Ca-Ir-In-Sn compound Ca₂Ir₄InSn₃ (P4̄m2), recoil-free γ-ray resonance absorption by iridium-193 by r²SCAN → site-averaged isomer shift δ_IS (rel. to Ir metal) -0.20 mm/s
Bi₄Ir₂O₁₁ (bismuth iridium oxide) (P1̄), recoil-free γ-ray resonance absorption by iridium-193 by r²SCAN → site-averaged isomer shift δ_IS (rel. to Ir metal) -0.23 mm/s
Ir₄Ag₂B₃ (iridium silver boride) (Amm2), recoil-free γ-ray resonance absorption by iridium-193 by r²SCAN → site-averaged isomer shift δ_IS (rel. to Ir metal) -0.52 mm/s
Sr-La-Ir compound Sr₃LaIr₈ (R3m), recoil-free γ-ray resonance absorption by iridium-193 by r²SCAN → site-averaged isomer shift δ_IS (rel. to Ir metal) 1.19 mm/s
Ta-Ir-Zn compound Ta₃Ir₄Zn (P4/mmm), recoil-free γ-ray resonance absorption by iridium-193 by r²SCAN → site-averaged isomer shift δ_IS (rel. to Ir metal) 0.61 mm/s
CaIr₂SiAs (P4/nmm), recoil-free γ-ray resonance absorption by iridium-193 by r²SCAN → site-averaged isomer shift δ_IS (rel. to Ir metal) 0.33 mm/s
Ti₂FeIr₂CuIn₂ (P4̄m2), recoil-free γ-ray resonance absorption by iridium-193 by r²SCAN → site-averaged isomer shift δ_IS (rel. to Ir metal) 0.55 mm/s
Mg-Ir compound MgIr₃ (Imm2), recoil-free γ-ray resonance absorption by iridium-193 by r²SCAN → site-averaged isomer shift δ_IS (rel. to Ir metal) 0.29 mm/s